Simulation summary

ordered Ba0.5Ca0.5NbO3 in R32, rhombohedral by r2SCAN → unit cell volume (hexagonal axes) 396.0 Å³, number of atoms in the cell 30
Hf2WNb2N5 in Immm by SevenNet-0 (machine-learned potential) → conventional cell volume (Z = 2) 223.3 Å³, volume per atom 11.17 Å³
Ba3Al8SnTe16 in C2 by r2SCAN → unit cell volume (56 atoms) 1987 Å³
hafnium cobalt copper germanide (Hf2CoCuGe2) in P3m1, trigonal by r2SCAN → unit cell volume (6 atoms) 93.90 Å³, volume per atom 15.65 Å³